First-principles data

Ni6BP2 (P-62m) | r²SCAN | energy below which phonons contribute half of the electrical resistivity at 77 K: 13 meV
ferroelectric LN, Al dopant on a Li site | DD-RSH-CAM (remark: further charges may be stable) | zero-phonon line for hole capture in charge state +1: 4.96 eV | relaxation energy for hole capture in charge state +1: 0.87 eV | mean phonon energy Eph for capture of a hole by the +1 charge state: 94 meV | Huang–Rhys factor (lower bound) for hole capture in the +1 charge state: 9.2 | classical barrier for nonradiative hole capture in charge state +1: 4.85 eV | luminescence band maximum for radiative capture of a hole by the defect with charge +1: 4.10 eV
LiCuCl4 (P2_1/c) | HSE | calculated minimum direct band gap: 1.66 eV | calculated SOC-corrected band gap: 1.55 eV
orthorhombic ThS2(001) covered by rhombohedral PdCoO2(01-15) | r2SCAN+rVV10 | shortest distance across the interface: 2.20 Å | dipole-induced potential shift at the interface: 0.05 eV
Cs10Mo6N15 (R-3c) | HSE | largest atom-resolved magnetic moment: 0.07 Bohr magnetons | magnetisation μ0M: 0.02 T
diindium pentatelluride(I) (Cc) | HSE06 + spin-orbit coupling | intrinsic σ/τ at 600 K: 5.6e-05 ×10¹⁸ per Ω m s | intrinsic σ/τ at 900 K: 0.0052 ×10¹⁸ per Ω m s
In2Al4PSb5 (Cm) | r²SCAN | formation energy: -0.3 eV/atom
CuV2F12 (P-1) | HSE | calculated minimum direct band gap: 3.49 eV
YTiN (P4/nmm) | MACE-MPA-0 (machine-learned potential) | elastic constant C44: 84.00 GPa | Poisson's ratio from the Hill-averaged bulk and shear moduli: 0.265 | longitudinal acoustic velocity (polycrystalline average): 6.734 km/s | transverse elastic wave velocity in the polycrystal: 3.808 km/s | Debye temperature from elastic wave velocities: 502.2 K
Sn4Si9C (Cm), -1.6% uniaxial strain along [001] | BEEF-vdW | volume: 22 Å3/atom
Li2HgGa2Br6 (P-1) | r2SCAN+rVV10 | absolute value of the nuclear quadrupole coupling constant of gallium: 41.0 MHz | position of the highest-frequency peak in the gallium NQR spectrum: 21.2 MHz
Si2CN4 (Aea2), -0.5% biaxial strain in the (001) plane | HSE | calculated energy gap: 5.8 eV